DFT results

Ag5Zn [P-62m, hexagonal]; DFT (r2SCAN); bulk resistivity times mean free path along the axis where the product is largest 10.2 ×10⁻¹⁶ Ω m²
Y2RuPt3Ge4 [P-4m2, tetragonal]; DFT (r2SCAN); bulk resistivity times mean free path along the axis where the product is largest 70.2 ×10⁻¹⁶ Ω m²
ZrCrZn11 [C2/m, monoclinic]; DFT (r2SCAN); bulk resistivity times mean free path along the axis where the product is largest 33.7 ×10⁻¹⁶ Ω m²
Hf2N [R-3m, rhombohedral]; DFT (r2SCAN); bulk resistivity times mean free path along the axis where the product is largest 24.4 ×10⁻¹⁶ Ω m²